Calculated properties

Task: estimate the r2SCAN meta-GGA result for Al4Au3TiLa2 in P-4m2, No. 115.
Answer: states at the Fermi level 0.69 per eV per atom

Task: estimate the r2SCAN+U result for NiY2B4O10 in P2_1/c, No. 14.
Answer: site moments (Ni) 1.67 μB